First-principles data

MgO (P6₃mc) by r2SCAN meta-GGA => rms displacement along one axis at 0 K (Mg) 0.049 Å, rms displacement along one axis at 0 K (O) 0.054 Å
kyawthuite (BiSbO4) (C2/c) by r2SCAN meta-GGA => rms displacement along one axis at 0 K (Bi) 0.032 Å, rms displacement along one axis at 0 K (Sb) 0.029 Å, rms displacement along one axis at 0 K (O) 0.055 Å
LiMn(SO4)(OH) (P21/c) by r²SCAN+U => rms displacement along one axis at 0 K (Li) 0.086 Å, rms displacement along one axis at 0 K (Mn) 0.047 Å, rms displacement along one axis at 0 K (H) 0.130 Å, rms displacement along one axis at 0 K (S) 0.043 Å, rms displacement along one axis at 0 K (O) 0.062 Å
F₈PbSr₃ (I4/mmm) by r2SCAN meta-GGA => rms displacement along one axis at 0 K (Sr) 0.040 Å, rms displacement along one axis at 0 K (Pb) 0.034 Å, rms displacement along one axis at 0 K (F) 0.065 Å
PtS₂ (Fd-3m) by r2SCAN meta-GGA => rms displacement along one axis at 0 K (Pt) 0.028 Å, rms displacement along one axis at 0 K (S) 0.046 Å
Ni3V2O8 (Cmce) by r²SCAN+U => rms displacement along one axis at 0 K (Ni) 0.039 Å, rms displacement along one axis at 0 K (V) 0.036 Å, rms displacement along one axis at 0 K (O) 0.055 Å
Nd₂O₇Ru₂ (Fd-3m) by r2SCAN meta-GGA => rms displacement along one axis at 0 K (Nd) 0.034 Å, rms displacement along one axis at 0 K (Ru) 0.030 Å, rms displacement along one axis at 0 K (O) 0.054 Å
CaFGe (R-3m) by r2SCAN meta-GGA => rms displacement along one axis at 0 K (Ca) 0.052 Å, rms displacement along one axis at 0 K (Ge) 0.041 Å, rms displacement along one axis at 0 K (F) 0.065 Å
Li₂O₄SiSr (P3₁21) by r2SCAN meta-GGA => rms displacement along one axis at 0 K (Li) 0.078 Å, rms displacement along one axis at 0 K (Sr) 0.039 Å, rms displacement along one axis at 0 K (Si) 0.041 Å, rms displacement along one axis at 0 K (O) 0.056 Å
InNTi₃ (Cmcm) by r2SCAN meta-GGA => rms displacement along one axis at 0 K (Ti) 0.041 Å, rms displacement along one axis at 0 K (In) 0.035 Å, rms displacement along one axis at 0 K (N) 0.052 Å
MnSn2I6 (P-31m) by r²SCAN+U+rVV10 => rms displacement along one axis at 0 K (Mn) 0.059 Å, rms displacement along one axis at 0 K (Sn) 0.049 Å, rms displacement along one axis at 0 K (I) 0.049 Å
BaC₂CaO₆ (P2₁/m) by r2SCAN meta-GGA => rms displacement along one axis at 0 K (Ba) 0.039 Å, rms displacement along one axis at 0 K (Ca) 0.047 Å, rms displacement along one axis at 0 K (C) 0.054 Å, rms displacement along one axis at 0 K (O) 0.067 Å
La3WO6Cl3 (P63/m) by r2SCAN meta-GGA => rms displacement along one axis at 0 K (La) 0.034 Å, rms displacement along one axis at 0 K (W) 0.026 Å, rms displacement along one axis at 0 K (O) 0.055 Å, rms displacement along one axis at 0 K (Cl) 0.054 Å
Ca₃MnO₄ (C2/m) by r²SCAN+U => rms displacement along one axis at 0 K (Ca) 0.044 Å, rms displacement along one axis at 0 K (Mn) 0.047 Å, rms displacement along one axis at 0 K (O) 0.058 Å
LiNbO₆Sr₃ (R-3c) by r2SCAN meta-GGA => rms displacement along one axis at 0 K (Li) 0.122 Å, rms displacement along one axis at 0 K (Sr) 0.039 Å, rms displacement along one axis at 0 K (Nb) 0.034 Å, rms displacement along one axis at 0 K (O) 0.064 Å
InMg₃ (P6₃/mmc) by r2SCAN meta-GGA => rms displacement along one axis at 0 K (Mg) 0.066 Å, rms displacement along one axis at 0 K (In) 0.044 Å
YAgTeSe (P21) by r²SCAN+rVV10 => rms displacement along one axis at 0 K (Ag) 0.053 Å, rms displacement along one axis at 0 K (Y) 0.043 Å, rms displacement along one axis at 0 K (Te) 0.040 Å, rms displacement along one axis at 0 K (Se) 0.045 Å
ordered Ba₀.₂₅Ca₀.₇₅Te (P6₃/mmc) by r²SCAN+rVV10 => rms displacement along one axis at 0 K (Ba) 0.040 Å, rms displacement along one axis at 0 K (Ca) 0.055 Å, rms displacement along one axis at 0 K (Te) 0.041 Å
Cu₂S₃Si (Fdd2) by r2SCAN meta-GGA => rms displacement along one axis at 0 K (Cu) 0.053 Å, rms displacement along one axis at 0 K (Si) 0.048 Å, rms displacement along one axis at 0 K (S) 0.049 Å
Ca₂HfO₆W (P2₁/c) by r²SCAN+U => rms displacement along one axis at 0 K (Ca) 0.049 Å, rms displacement along one axis at 0 K (Hf) 0.027 Å, rms displacement along one axis at 0 K (W) 0.026 Å, rms displacement along one axis at 0 K (O) 0.057 Å
Se₃SnSr (Pnma) by r²SCAN+rVV10 => rms displacement along one axis at 0 K (Sr) 0.046 Å, rms displacement along one axis at 0 K (Sn) 0.039 Å, rms displacement along one axis at 0 K (Se) 0.043 Å
CuO (I4/m) by r2SCAN meta-GGA => rms displacement along one axis at 0 K (Cu) 0.041 Å, rms displacement along one axis at 0 K (O) 0.055 Å
Cs₂F₆Hf (P-3m1) by r2SCAN meta-GGA => rms displacement along one axis at 0 K (Cs) 0.048 Å, rms displacement along one axis at 0 K (Hf) 0.037 Å, rms displacement along one axis at 0 K (F) 0.076 Å
LuSn2 (Cmcm) by r2SCAN meta-GGA => rms displacement along one axis at 0 K (Lu) 0.035 Å, rms displacement along one axis at 0 K (Sn) 0.040 Å
TiW (Fd-3m) by r2SCAN meta-GGA => rms displacement along one axis at 0 K (Ti) 0.043 Å, rms displacement along one axis at 0 K (W) 0.029 Å
Fe₃Sb₂Ti₂ (R3m) by r2SCAN meta-GGA => rms displacement along one axis at 0 K (Ti) 0.042 Å, rms displacement along one axis at 0 K (Fe) 0.039 Å, rms displacement along one axis at 0 K (Sb) 0.032 Å
Cu₄Hf₃Si₂ (P-62m) by r2SCAN meta-GGA => rms displacement along one axis at 0 K (Hf) 0.030 Å, rms displacement along one axis at 0 K (Cu) 0.041 Å, rms displacement along one axis at 0 K (Si) 0.044 Å
RbS₂Tm (R-3m) by r²SCAN+rVV10 => rms displacement along one axis at 0 K (Rb) 0.049 Å, rms displacement along one axis at 0 K (Tm) 0.034 Å, rms displacement along one axis at 0 K (S) 0.051 Å
double perovskite CaO₆Sr₂W (P2₁/c) by r2SCAN meta-GGA => rms displacement along one axis at 0 K (Sr) 0.042 Å, rms displacement along one axis at 0 K (Ca) 0.043 Å, rms displacement along one axis at 0 K (W) 0.027 Å, rms displacement along one axis at 0 K (O) 0.060 Å
PuH2CP2O6 (C2/m) by r2SCAN meta-GGA => rms displacement along one axis at 0 K (Pu) 0.028 Å, rms displacement along one axis at 0 K (H) 0.134 Å, rms displacement along one axis at 0 K (C) 0.058 Å, rms displacement along one axis at 0 K (P) 0.041 Å, rms displacement along one axis at 0 K (O) 0.059 Å
AgInSnTe₄ (I-4) by r²SCAN+rVV10 => rms displacement along one axis at 0 K (Ag) 0.052 Å, rms displacement along one axis at 0 K (In) 0.045 Å, rms displacement along one axis at 0 K (Sn) 0.042 Å, rms displacement along one axis at 0 K (Te) 0.043 Å
AgBa₃S₆U (R-3c) by r²SCAN+rVV10 => rms displacement along one axis at 0 K (Ag) 0.082 Å, rms displacement along one axis at 0 K (Ba) 0.041 Å, rms displacement along one axis at 0 K (U) 0.030 Å, rms displacement along one axis at 0 K (S) 0.058 Å